Calculated properties

PBEsol+DMFT predicts that trigonal Pt3MoSe2Te6 (#156) has a highest long-lived on-site d-electron moment in the paramagnetic (PM) phase of 0.062 μB, a largest instantaneous d-electron local moment of 1.815 μB and a quasiparticle mass enhancement 1/Z of 1.007.

PBEsol+DMFT predicts that tetragonal NiZrGeAs (#129) (strained +2.25% in shear between [110] and [001]) has a highest long-lived on-site d-electron moment in the paramagnetic (PM) phase of 0.133 μB, a largest instantaneous d-electron local moment of 0.979 μB and a quasiparticle mass enhancement 1/Z of 1.242.

PBEsol+DMFT predicts that tetragonal CoNiAg4 (#123) has a highest long-lived on-site d-electron moment in the paramagnetic (PM) phase of 1.812 μB and a largest instantaneous d-electron local moment of 1.928 μB.

PBEsol+DMFT predicts that L12 Fe3Ga (biaxial ε∥ = -1%, (001) plane) has a highest long-lived on-site d-electron moment in the paramagnetic (PM) phase of 1.815 μB and a largest instantaneous d-electron local moment of 2.340 μB.